Computed values

At the GGA-PBEsol level, Sm2TlGe2 (space group P4/mbm) shows a direction-averaged CLTE (PBEsol, full QHA, T = 300 K) of 15.3 10⁻⁶/K and a proportion of the expansion from γ > 0 modes offset by γ < 0 modes at room temperature in PBEsol of 0.0 %.

According to GGA-PBEsol, Pr3Ta2N6 (space group I4/mmm) has a direction-averaged CLTE (PBEsol, full QHA, T = 300 K) of 9.0 10⁻⁶/K and a proportion of the expansion from γ > 0 modes offset by γ < 0 modes at room temperature in PBEsol of 0.0 %.